Computed values

Task: estimate the r2SCAN result for Y6IrS5 (C2/m).
Answer: mean Bader charge (Y) 1.77 e, mean Bader charge (Ir) -2.65 e and mean Bader charge (S) -1.60 e

Task: estimate the r2SCAN result for La5Co2Cu5 (C2/m).
Answer: mean Bader charge (La) 1.22 e, mean Bader charge (Co) -0.79 e and mean Bader charge (Cu) -0.91 e

Task: estimate the r²SCAN+U result for V3O2F5 (Immm).
Answer: mean Bader charge (V) 2.03 e, mean Bader charge (O) -1.20 e and mean Bader charge (F) -0.74 e

Q: What does r2SCAN give for K2CdBe2S4 (C2/m)?
A: The mean Bader charge (K) is 0.82 e, the mean Bader charge (Cd) is 0.99 e, the mean Bader charge (Be) is 1.68 e and the mean Bader charge (S) is -1.50 e.

Task: estimate the r2SCAN result for Sc2Rh2GaAl3 (Cm).
Answer: mean Bader charge (Sc) 1.58 e, mean Bader charge (Rh) -3.10 e, mean Bader charge (Ga) -0.44 e and mean Bader charge (Al) 1.16 e

Q: What does r2SCAN give for Y2Pd2In (Cmmm)?
A: The mean Bader charge (Y) is 1.67 e, the mean Bader charge (Pd) is -1.28 e and the mean Bader charge (In) is -0.79 e.

Task: estimate the r2SCAN result for La2Mg4RuAg (Amm2).
Answer: mean Bader charge (La) 1.07 e, mean Bader charge (Mg) 0.95 e, mean Bader charge (Ru) -3.40 e and mean Bader charge (Ag) -2.56 e

Q: What does r2SCAN give for La2MnO2Se2 (P-4m2)?
A: The mean Bader charge (La) is 2.05 e, the mean Bader charge (Mn) is 1.07 e, the mean Bader charge (O) is -1.34 e and the mean Bader charge (Se) is -1.24 e.

Task: estimate the r²SCAN+rVV10 result for Ba8AgO2 (C2/c).
Answer: mean Bader charge (Ba) 0.58 e, mean Bader charge (Ag) -1.67 e and mean Bader charge (O) -1.49 e

Q: What does r²SCAN+U give for Ra2Cu2CmNbO8 (P4/mmm)?
A: The mean Bader charge (Ra) is 1.63 e, the mean Bader charge (Cu) is 1.08 e, the mean Bader charge (Cm) is 2.12 e, the mean Bader charge (Nb) is 2.85 e and the mean Bader charge (O) is -1.30 e.

Q: What does r²SCAN+rVV10 give for K3FeAs2 (Ibam)?
A: The mean Bader charge (K) is 0.73 e, the mean Bader charge (Fe) is 0.68 e and the mean Bader charge (As) is -1.44 e.

Task: estimate the r2SCAN result for Ti3AlN (Pm-3m).
Answer: mean Bader charge (Ti) 1.14 e, mean Bader charge (Al) -1.36 e and mean Bader charge (N) -2.08 e

Q: What does r²SCAN+rVV10 give for Tl3BiSn2Te6 (C2/m)?
A: The mean Bader charge (Tl) is 0.42 e, the mean Bader charge (Bi) is 0.80 e, the mean Bader charge (Sn) is 0.77 e and the mean Bader charge (Te) is -0.60 e.

Task: estimate the r2SCAN result for BaZnGaGe2 (I-4m2).
Answer: mean Bader charge (Ba) 1.26 e, mean Bader charge (Zn) 0.08 e, mean Bader charge (Ga) -0.02 e and mean Bader charge (Ge) -0.66 e

Task: estimate the r2SCAN result for RhPt3Sn (Cmcm).
Answer: mean Bader charge (Rh) -0.09 e, mean Bader charge (Pt) -0.35 e and mean Bader charge (Sn) 1.16 e

Task: estimate the r2SCAN result for Ti4GeC2Bi (P-6m2).
Answer: mean Bader charge (Ti) 1.51 e, mean Bader charge (Ge) -1.04 e, mean Bader charge (C) -2.11 e and mean Bader charge (Bi) -0.78 e

Q: What does r²SCAN+rVV10 give for C10H12AgF3N2O2 (P-1)?
A: The mean Bader charge (Ag) is 0.66 e, the mean Bader charge (C) is 0.58 e, the mean Bader charge (O) is -1.25 e, the mean Bader charge (N) is -1.29 e, the mean Bader charge (H) is 0.06 e and the mean Bader charge (F) is -0.68 e.

Q: What does r2SCAN give for Ba2In3Ge (Cm)?
A: The mean Bader charge (Ba) is 1.18 e, the mean Bader charge (In) is -0.45 e and the mean Bader charge (Ge) is -1.02 e.

Q: What does r²SCAN+rVV10 give for K8Sb2Te (Immm)?
A: The mean Bader charge (K) is 0.72 e, the mean Bader charge (Sb) is -2.09 e and the mean Bader charge (Te) is -1.58 e.

Q: What does r²SCAN+rVV10 give for C24H16Cl2Cu2N2O2 (P-1)?
A: The mean Bader charge (N) is -1.28 e, the mean Bader charge (H) is 0.07 e, the mean Bader charge (Cu) is 0.66 e, the mean Bader charge (C) is 0.16 e, the mean Bader charge (O) is -1.15 e and the mean Bader charge (Cl) is -0.65 e.

Q: What does r2SCAN give for Sc3Ni3Al (Cmcm)?
A: The mean Bader charge (Sc) is 1.47 e, the mean Bader charge (Ni) is -1.78 e and the mean Bader charge (Al) is 0.91 e.

Q: What does r2SCAN give for Ti2Ni2InBi (I-42d)?
A: The mean Bader charge (Ti) is 1.36 e, the mean Bader charge (Ni) is -1.07 e, the mean Bader charge (In) is -0.15 e and the mean Bader charge (Bi) is -0.43 e.

Task: estimate the r2SCAN result for Mg6Ag10Ga (P-31m).
Answer: mean Bader charge (Mg) 1.56 e, mean Bader charge (Ag) -0.86 e and mean Bader charge (Ga) -0.70 e

Q: What does r2SCAN give for La2Zn12Al5 (R-3m)?
A: The mean Bader charge (La) is 1.37 e, the mean Bader charge (Zn) is -0.44 e and the mean Bader charge (Al) is 0.50 e.

Q: What does r²SCAN+rVV10 give for MnSbTe2I (C2/m)?
A: The mean Bader charge (Mn) is 1.06 e, the mean Bader charge (Sb) is 0.64 e, the mean Bader charge (Te) is -0.55 e and the mean Bader charge (I) is -0.59 e.

Task: estimate the r2SCAN result for BaLa2ZnS5 (I4/mcm).
Answer: mean Bader charge (Ba) 1.54 e, mean Bader charge (La) 1.91 e, mean Bader charge (Zn) 0.94 e and mean Bader charge (S) -1.26 e

Task: estimate the r²SCAN+rVV10 result for CuC10N2H6I4Cl2 (P-1).
Answer: mean Bader charge (Cu) 1.01 e, mean Bader charge (C) 0.14 e, mean Bader charge (N) -1.31 e, mean Bader charge (H) 0.11 e, mean Bader charge (I) 0.20 e and mean Bader charge (Cl) -0.63 e

Task: estimate the r2SCAN result for In7Ga2Sn2 (C2/m).
Answer: mean Bader charge (In) 0.05 e, mean Bader charge (Ga) -0.11 e and mean Bader charge (Sn) -0.05 e

Task: estimate the r2SCAN result for Ba2AlTe3O12 (R-3m).
Answer: mean Bader charge (Ba) 1.70 e, mean Bader charge (Al) 2.60 e, mean Bader charge (Te) 3.25 e and mean Bader charge (O) -1.31 e

Task: estimate the r2SCAN result for TiPd6Al2 (C2/m).
Answer: mean Bader charge (Ti) 1.54 e, mean Bader charge (Pd) -0.83 e and mean Bader charge (Al) 1.72 e

Task: estimate the r2SCAN result for Sr2Au4ZnIn3 (P-4m2).
Answer: mean Bader charge (Sr) 1.46 e, mean Bader charge (Au) -1.08 e, mean Bader charge (Zn) 0.26 e and mean Bader charge (In) 0.38 e

Q: What does r2SCAN give for Ti2Co3Ga2 (R-3m)?
A: The mean Bader charge (Ti) is 1.35 e, the mean Bader charge (Co) is -0.91 e and the mean Bader charge (Ga) is 0.01 e.